Simulation summary

Formula  Symmetry  Method  Result
EuAuBi  P63/mmc  SevenNet-0 (machine-learned potential)  volume of the unit cell 177.1 Å³; number of atoms in the cell 6
MnAl2Sn  P4/nmm  DFT-r2SCAN  volume of the unit cell 1448 Å³; number of atoms in the cell 80
YInMn2O7  Imma  DFT-r2SCAN  volume of the unit cell 472.4 Å³; number of atoms in the cell 44; volume per atom 10.74 Å³
TaV5Nb  P-1  DFT-PBEsol  volume of the unit cell 201.1 Å³; number of formula units Z 2